First-principles data

When Dy on Cd's site in Cu2CdGeTe3S (Cm) (in the growth that favours it most) is calculated with r2SCAN+rVV10 with HSE06 band edges, the formation energy (charge +1, Fermi level at VBM) is 1.62 eV, the formation energy (charge 0, Fermi level at VBM) is 2.35 eV and the formation energy (charge -1, Fermi level at VBM) is 3.47 eV.
When N on O's site in CdZn4O5 (I-4m2) (site 4f at 0 0.5 0.06, in the growth that favours it most) is calculated with r2SCAN with HSE06 band edges, the formation energy (charge +1, Fermi level at VBM) is 3.01 eV, the formation energy (charge 0, Fermi level at VBM) is 2.93 eV and the formation energy (charge -1, Fermi level at VBM) is 4.57 eV.
When F_Te in α-germanium(II) telluride (R3m) (optimal growth conditions for forming the defect) is calculated with r2SCAN+rVV10 with HSE06 band edges, the formation energy (charge +1, Fermi level at VBM) is 1.25 eV and the formation energy (charge -1, Fermi level at VBM) is 2.38 eV.
When V_La in beta-lanthanum disulphide (optimal growth conditions for forming the defect) is calculated with r2SCAN with HSE06 band edges (remark: further charges may be stable), the formation energy (charge -2, Fermi level at VBM) is 3.14 eV and the formation energy (charge -3, Fermi level at VBM) is 3.87 eV.
When C_N in Mg3CaGeN4 (Cm) (Wyckoff position 2a at (0.14, 0, 0.54), chemical potentials set by the host's decomposition phases) is calculated with r2SCAN with HSE06 band edges, the formation energy (charge 0, Fermi level at VBM) is 4.33 eV and the formation energy (charge -1, Fermi level at VBM) is 5.38 eV.
We ran r2SCAN with HSE06 band edges on Nb_Ti in TiCu2Te3 (C2/m) (optimal growth conditions for forming the defect) (remark: further charges may be stable) and found that its formation energy (charge +1, Fermi level at VBM) is 0.46 eV and its formation energy (charge 0, Fermi level at VBM) is 0.72 eV.
When Ta_Mo in MoCu2Se4 (P-42m) (optimal growth conditions for forming the defect) is calculated with r2SCAN+rVV10 with HSE06 band edges, the formation energy (charge 0, Fermi level at VBM) is 0.95 eV and the formation energy (charge -1, Fermi level at VBM) is 1.08 eV.
We ran r2SCAN+rVV10 with HSE06 band edges on S_As in Sr3Ba2As4 (P21/c) (site 4e, (x, y, z) = (0.4, 0.53, 0.68), μ limit with the lowest defect E_form) (remark: further charges may be stable) and found that its formation energy (charge +1, Fermi level at VBM) is -0.29 eV.
We ran r2SCAN with HSE06 band edges on V_Zn in ordered Mg0.5Zn0.5O (R-3m) (optimal growth conditions for forming the defect) and found that its formation energy (charge +2, Fermi level at VBM) is 3.57 eV, its formation energy (charge -1, Fermi level at VBM) is 4.55 eV and its formation energy (charge -2, Fermi level at VBM) is 5.60 eV.
When S_P in HgP2 (P43212) (8b (0.02 0.02 0.63), allowed μ_i giving the lowest defect E_form) is calculated with r2SCAN with HSE06 band edges, the formation energy (charge +1, Fermi level at VBM) is -0.20 eV, the formation energy (charge 0, Fermi level at VBM) is 1.29 eV and the formation energy (charge -1, Fermi level at VBM) is 2.46 eV.
We ran r2SCAN with HSE06 band edges on Fe on Mg's site in BaMgF4 (Cmc21) (in the growth that favours it most) and found that its formation energy (charge +3, Fermi level at VBM) is -6.32 eV, its formation energy (charge +2, Fermi level at VBM) is -5.84 eV, its formation energy (charge +1, Fermi level at VBM) is -4.68 eV, its formation energy (charge -1, Fermi level at VBM) is 8.39 eV and its formation energy (charge -2, Fermi level at VBM) is 17.30 eV.
When V_S in PbFCl-type NdSF (optimal growth conditions for forming the defect) is calculated with r2SCAN with HSE06 band edges (remark: further charges may be stable), the formation energy (charge +2, Fermi level at VBM) is -3.20 eV and the formation energy (charge +1, Fermi level at VBM) is -1.23 eV.
When F on Se's site in Sr2Zn2O2SeS (P3m1) (in the growth that favours it most) is calculated with r2SCAN with HSE06 band edges (remark: further charges may be stable), the formation energy (charge +1, Fermi level at VBM) is 0.00 eV, the formation energy (charge -1, Fermi level at VBM) is 4.37 eV and the formation energy (charge -2, Fermi level at VBM) is 7.77 eV.
We ran r2SCAN with HSE06 band edges on P on N's site in SrSi6N8 (Imm2) (site 4c at 0.21 0 0.56, in the growth that favours it most) and found that its formation energy (charge +2, Fermi level at VBM) is 0.40 eV, its formation energy (charge +1, Fermi level at VBM) is 0.65 eV and its formation energy (charge 0, Fermi level at VBM) is 1.79 eV.
We ran r2SCAN+rVV10 with HSE06 band edges on Co_Li in TiTlLi3S4 (P-43m) (optimal growth conditions for forming the defect) (remark: further charges may be stable) and found that its formation energy (charge -2, Fermi level at VBM) is 8.13 eV.
We ran r2SCAN with HSE06 band edges on Ce_Sn in ordered Sn0.25Ge0.75O2 (Immm) (optimal growth conditions for forming the defect) and found that its formation energy (charge 0, Fermi level at VBM) is 2.67 eV.